With DFT-r2SCAN, we obtain for a MgZn3S4(001) slab [#6] (outermost layer ZnS, subsurface MgS and, on the other side, outermost layer ZnS, subsurface ZnS and MgS) a mean surface energy of 0.49 J/m² and a mean tensile surface stress averaged over directions of 0.1 N/m. Calculations on a V7S8(110) slab [#2] (outermost layer a half layer of V, subsurface 2 S, V, VS2 and 2 V) with DFT-r2SCAN yield a mean surface energy of 0.91 J/m² and a mean tensile surface stress averaged over directions of 0.9 N/m.